Computed values

We ran r2SCAN on monoclinic AgCu₃Au₄Sn₄ (#12) and found that its unit-cell volume is 449.0 Å³, its number of formula units Z is 2 and its volume per atom is 18.71 Å³.
We ran PBEsol on trigonal Cu₄In₃GaO₈ (#164) and found that its unit cell volume is 207.3 Å³ and its number of formula units Z is 1.
We ran HSE06 on hexagonal CeNiAl (#189) and found that its cell volume V (Z = 3) is 162.1 Å³.
We ran r2SCAN on tetragonal In₄GeBi₂S (#121) and found that its volume of the unit cell (Z = 2) is 528.0 Å³.